Within r2SCAN+SOC, ordered Sr$_{0.5}$Ca$_{0.5}$P (P$\bar{6}$2m) (remark: The undoped crystal's own electrons and holes change the coefficient by 10 μV/K or more up to 10¹⁹ per cm³ at 900 K, and the second set's often at heavier doping and lower temperature too. Those values hang on the gap, and on giving electrons and holes the same relaxation time. r2SCAN usually makes a gap too narrow. HSE06 gives these bands a gap of 1.11 eV) is found to have an undoped electrical conductivity over relaxation time at 600 K of 0.0060 ×10¹⁸ per Ω m s and an undoped electrical conductivity over relaxation time at 900 K of 0.13 ×10¹⁸ per Ω m s.